compound	theory	H<sub>2</sub>O adsorption energy (HSE06+D4) [eV]
(100)-oriented monoclinic TaLaO<sub>4</sub> surface	the study of adsorption in HSE06+D4 (starting from r2SCAN's structures)	-0.87